DFT results

We ran MACE-MPA-0 (machine-learned potential) on Cu substituting for Pt (site 2 of 3) in Pt3Al (space group P4/mbm) (1 in 24) and found that its substitution energy is 0.28 eV.

We ran r2SCAN meta-GGA on AgCrHfS4 (space group Cm) and found that its energy above hull is 27 meV/atom, its cohesive energy is 4.68 eV/atom, its density is 5.46 g/cm³ and its formation energy with spin-orbit coupling is -1.170 eV/atom.

We ran r²SCAN+U on MnFe6In3GaGeO18 (space group Pnn2, #34) and found that its density is 5.75 g/cm³ and its energy above competing phases is 63 meV/atom.

When CdSnSe (space group Cmme) is calculated with SCAN, the reflectance at 589 nm is 60.05 %, the refractive index at 589 nm is 4.312, the extinction coefficient at 589 nm is 3.867, the refractive index at 193 nm is 0.639 and the extinction coefficient at 193 nm is 1.633.

We ran r2SCAN meta-GGA on YRhSn (space group Pnma) and found that its resistivity times mean free path along worst axis is 28.6 ×10⁻¹⁶ Ω m².

When Mg2SbN3 (space group C2/m, #12) is calculated with HSE06 hybrid DFT, the volume is 10.6 Å³ per atom.

We ran r2SCAN meta-GGA on Ca7Pd2Au2 (space group Imm2) and found that its unscreened plasma energy of free electrons is 3.05 eV, its least unscreened plasma energy over polarisations is 2.86 eV, its lowest plasmon is 8.90 eV, its plasmonic quality −ε1/ε2 at 633 nm is 1.2, its sunlight absorbed by an opaque piece is 35 % and its daylight through a 10 nm film is 48 %.

We ran r²SCAN+SOC on K4Cu2SbAs (space group Amm2) and found that its valence spin splitting is 0.00 meV, its conduction spin splitting is 0.00 meV and its conduction spin splitting coefficient α is 0.14 eV Å.

When SrHfIr2Al (space group I-4m2, #119) is calculated with r2SCAN meta-GGA, the states at Fermi level with spin-orbit coupling is 0.52 per eV per atom.

When Mn2WSe4 (space group P1) is calculated with r2SCAN meta-GGA, the states at Fermi level with spin-orbit coupling is 0.28 per eV per atom.

When Y6Pt2Zn (space group Immm) is calculated with r2SCAN meta-GGA, the electrons per atom (filled shells, Y 4d) is 2.1, the band centre from the Fermi level (filled shells, Y 4d) is -1.64 eV, the electrons per atom (filled shells, Pt 5d) is 9.0, the band centre from the Fermi level (filled shells, Pt 5d) is -3.83 eV, the electrons per atom (filled shells, Zn 3d) is 9.9 and the band centre from the Fermi level (filled shells, Zn 3d) is -6.88 eV.

We ran PBEsol+DMFT at 600 K with a fixed double counting, paramagnetic on Ni9Ge (space group Amm2) (double counting: fixed, bands: pbesol, kelvin: 600) and found that its paramagnet's gap by DMFT is 0.0 eV, its mass enhancement by DMFT is 1.90, its electronic heat capacity coefficient γ by DMFT, per formula unit is 116.0 mJ/(mol K²), its paramagnet's largest lasting local moment along one axis by DMFT is 0.29 μB and its largest instantaneous local moment along one axis by DMFT is 1.04 μB.